Computed values

## hexagonal KHgAs (space group P63/mmc)
r²SCAN+rVV10, with independent particles results
film's extinction coefficient k at 248 nm: 1.64
film's refractive index n at 248 nm: 1.43